DFT results

[r2SCAN+rVV10] RbBeB3O6 (R3): unit cell volume (hexagonal axes, 33 atoms) = 403.3 Å³
[HSE06+D3] P4O7Se (P-1, #2): unit cell volume = 371.8 Å³, number of atoms in the cell = 24, volume per atom = 15.49 Å³
[r2SCAN] BiZn32Ta15O72 (P3): unit cell volume = 1316 Å³, number of atoms in the cell = 120
[r2SCAN] LaAu4InAl2 (R-3m): unit cell volume (hexagonal axes) = 499.4 Å³, number of formula units Z = 3
[optB88-vdW] Cs2HgSn3S8 (P212121): unit cell volume = 1714 Å³, number of formula units Z = 4
[r2SCAN] TiNb2Mo (P4/mmm): unit cell volume = 68.48 Å³, number of atoms in the cell = 4
[r2SCAN] Nb2N (P-3m1, #164): unit cell volume (3 atoms) = 41.02 Å³
[rigid-ion Morse (force field)] Ba2ZrTiO6 (Fm-3m, #225): unit cell volume = 548.4 Å³, number of formula units Z = 4
[r2SCAN] U9B2N9 (Cmmm, #65): unit cell volume = 557.2 Å³, number of formula units Z = 2, volume per atom = 13.93 Å³
[WC] Pb2SiC (R3m, #160): unit cell volume (hexagonal axes) = 518.4 Å³, number of atoms in the cell = 24, volume per atom = 21.60 Å³
[HSE06] YAg2Si2 (I4/mmm, #139): unit cell volume = 184.1 Å³, number of atoms in the cell = 10, volume per atom = 18.41 Å³
[Stillinger-Weber (force field)] CdZnHg2STe3 (Amm2, #38): unit cell volume = 480.4 Å³, number of atoms in the cell = 16
[r2SCAN+rVV10] Ba2ZnSe3 (Pnma): unit cell volume (24 atoms) = 707.3 Å³, volume per atom = 29.47 Å³
[r2SCAN] Ta3VN2 (P3m1, #156): unit cell volume (Z = 1) = 76.05 Å³
[HSE06] Ni3Zn (P4/mmm): unit cell volume = 45.92 Å³, number of formula units Z = 1
[PBE] CdSnMgO3 (Pmm2, #25): unit cell volume = 215.6 Å³, number of atoms in the cell = 12, volume per atom = 17.97 Å³